formula; functional; minimum interfacial distance [Å]
R-3c GaF3(10-14) on P3221 SiO2(10-11), fit 3; r²SCAN+rVV10; 1.59